First-principles data

At the DFT-r2SCAN level, SrZrSi3O9 (space group P-6c2) shows an average Bader volume of Sr of 19.2 Å³, an average Bader volume of Zr of 10.0 Å³, an average Bader volume of Si of 2.8 Å³ and an average Bader volume of O of 16.7 Å³.

At the DFT-r2SCAN level, intermetallic NiPt$_4$CuGa$_2$ (space group P4/mmm) shows an average Bader volume of Ni of 10.1 Å³, an average Bader volume of Pt of 17.7 Å³, an average Bader volume of Cu of 10.1 Å³ and an average Bader volume of Ga of 10.2 Å³.

At the DFT-r2SCAN level, MoCrAl2B2 (space group Amm2) shows an average Bader volume of Mo of 16.3 Å³, an average Bader volume of Cr of 11.8 Å³, an average Bader volume of Al of 9.5 Å³ and an average Bader volume of B of 9.1 Å³.

At the DFT-r2SCAN level, intermetallic Mg$_2$NbRh$_3$ (space group P4/mmm) shows an average Bader volume of Mg of 5.3 Å³, an average Bader volume of Nb of 12.8 Å³ and an average Bader volume of Rh of 22.9 Å³.

At the DFT-r2SCAN level, the strontium cobalt germanide SrCoGe$_3$ (space group I4mm) shows an average Bader volume of Sr of 17.4 Å³, an average Bader volume of Co of 15.0 Å³ and an average Bader volume of Ge of 20.5 Å³.

According to DFT-r2SCAN, SrSbO$_2$Te (space group Cmcm) has an average Bader volume of Sr of 18.4 Å³, an average Bader volume of Sb of 20.5 Å³, an average Bader volume of O of 14.4 Å³ and an average Bader volume of Te of 46.4 Å³.

According to DFT-r2SCAN, Ba2Pd6SnAs (space group R-3m) has an average Bader volume of Ba of 27.8 Å³, an average Bader volume of Pd of 22.3 Å³, an average Bader volume of Sn of 21.9 Å³ and an average Bader volume of As of 18.4 Å³.

At the DFT-r2SCAN level, RbHg(OCN)$_3$ (space group Pnma) shows an average Bader volume of Rb of 26.1 Å³, an average Bader volume of Hg of 21.3 Å³, an average Bader volume of C of 6.7 Å³, an average Bader volume of O of 20.5 Å³ and an average Bader volume of N of 18.7 Å³.